{"compound": "ZnAl₃ON₃", "space_group": "P3m1", "system": "temperature: 300, grain: 20, mass of: Al, mass: 69.7", "method": "Boltzmann equation in PET-MAD, on a structure that the potential relaxed and DFT didn't, with Al's mass set to 69.7", "mean lattice thermal conductivity in grains of 20 nm at 300 K by the Boltzmann equation in a learned potential, with one element's mass changed [W/(m K)]": 13.19}